Computed values

## GeSe3Zn [R-3]
PBEsol results
remark: doubtful: it relaxed to a cell whose proportions differ from the given one's by over 8%
unit cell volume (hexagonal axes): 666.5 Å³
number of atoms in the cell: 30

## silicane (HSi)
r2SCAN results
unit cell volume: 69.60 Å³
number of formula units Z: 2

## hafnium germanide (HfGe) [Immm]
r2SCAN results
unit cell volume: 151.8 Å³
number of atoms in the cell: 8

## strontium cadmium antimonide (SrCd2Sb2) [P-3m1]
r2SCAN results
unit cell volume: 154.0 Å³
number of formula units Z: 1

## V2Te3 [R-3]
PET-OMat-S (machine-learned potential) results
unit cell volume (hexagonal axes, Z = 6): 751.4 Å³

## indium copper antimonide (InCuSb) [F-43m]
PBEsol results
unit cell volume: 259.8 Å³
number of formula units Z: 4
volume per atom: 21.65 Å³

## zirconium titanium boride (Zr2TiB6) [P6/mmm]
r2SCAN results
unit cell volume: 174.4 Å³
number of atoms in the cell: 18
volume per atom: 9.690 Å³

## θ-Al2O3
r2SCAN results
unit cell volume (20 atoms): 187.0 Å³